DFT results

We ran r2SCAN on KSr2Ta3O10 (P4/mmm) and found that its m_n* parallel to the (001) plane is 0.30 mₑ.